Calculated properties

| compound | symmetry | case | theory | result |
|---|---|---|---|---|
| SrCaSnPbTe4 | P2/m | uniaxial strain ε = +2% along [010] | hybrid DFT (HSE06) | calculated direct band gap 1.704 eV; hole effective mass (harmonic mean over directions) 0.317 mₑ; E_strained − E_unstrained 1.717 meV/atom; σ_uniaxial (tensile > 0) 0.903 GPa |
| FrNbN2 | Fd-3m | - | LDA+SOC | calculated direct band gap 1.727 eV |
| NaSr2AcTe2Se2 | P2/m | uniaxial strain ε = +3% along [010] | LAK | calculated direct band gap 1.824 eV |
| Mn2SnSe4 | Cmmm | - | HISS | calculated direct band gap 1.664 eV; maximum site-projected spin moment 4.637 Bohr magnetons |
| Li3AgCl4 | R3m | - | hybrid DFT (HSE06) | calculated direct band gap 4.217 eV |
| Ga2Al3P3Sb2 | Imm2 | - | DD-r2SCANH | calculated direct band gap 1.630 eV |
| AgZrPO5 | C2/c | - | mBJ | calculated direct band gap 3.367 eV |
| RbBeAs | P-6m2 | - | hybrid DFT (HSE06) | calculated direct band gap 1.551 eV |
| Ag2SnGeBr6 | R3 | - | Hartree-Fock | calculated direct band gap 7.936 eV |
| Pb5S4Se | R3m | - | TPSS | calculated direct band gap 1.952 eV |
| MgZnPbCrO6 | R3 | - | r2SCAN+rVV10 | calculated direct band gap 0.771 eV |
| HfZrPtSe6 | P3m1 | - | r2SCAN+D3(BJ) | calculated direct band gap 1.048 eV |